Simulation summary

Q: What does r²SCAN give for Pd4PtSe (space group C2/m)?
A: The unit cell volume (Z = 2) is 184.8 Å³.

Q: What does optB88-vdW give for breithauptite (nickel antimonide) (space group P6$_3$/mmc, hexagonal)?
A: The unit cell volume (4 atoms) is 71.00 Å³ and the volume per atom is 17.75 Å³.